Simulation summary

| crystal | symmetry | theory | result |
|---|---|---|---|
| Li2NdPmSe4 | P2/m | DFT-r2SCAN | volume of the unit cell 198.2 Å³; number of atoms in the cell 8; volume per atom 24.78 Å³ |
| InGaAl2S6 | R3 | PET-OMat-S (machine-learned potential) | volume of the unit cell (hexagonal axes) 571.0 Å³; number of formula units Z 3 |
| Cu3In | Pm-3m | DFT-r2SCAN | volume of the unit cell 55.28 Å³; number of atoms in the cell 4 |
| V3Mo5 | P4/mmm | DFT-PBEsol | volume of the unit cell 114.8 Å³; number of formula units Z 1 |
| Li2AgI3 | C2/m | r2SCAN+rVV10 | volume of the unit cell 652.6 Å³; number of formula units Z 4 |
| BaSr3Ce2O6 | C2 | SevenNet-l3i5 (machine-learned potential) | volume of the unit cell (24 atoms) 422.4 Å³ |
| LiCuS | P-6m2 | SG4 | volume of the unit cell (Z = 1) 45.29 Å³ |
| ZrSn2PtSe8 | C2/m | DFT-r2SCAN | volume of the unit cell (Z = 2) 629.3 Å³ |
| CdZnW2O8 | P2 | DFT-PBE | volume of the unit cell 147.7 Å³; number of formula units Z 1 |
| CrCu8 | I4/mmm | MACE-MPA-0 (machine-learned potential) | volume of the unit cell 222.9 Å³; number of formula units Z 2 |
| Al3AsSb2 | P3m1 | DFT-PBEsol | volume of the unit cell (12 atoms) 323.9 Å³ |
| PdClF | P2_1 | r2SCAN+rVV10 | volume of the unit cell (6 atoms) 107.8 Å³ |
| B2NP | P3m1 | GFN1-xTB (tight binding) | volume of the unit cell (Z = 2) 84.84 Å³ |
| Mo4PtNi | P2/m | MACE-MPA-0 (machine-learned potential) | volume of the unit cell 178.2 Å³; number of formula units Z 2 |
| Al2InGa3Sb6 | P31m | DFT-PBEsol | volume of the unit cell 356.3 Å³; number of atoms in the cell 12 |
| Ni4Al3Ge | R3 | DFT-r2SCAN | volume of the unit cell (hexagonal axes, Z = 3) 289.4 Å³ |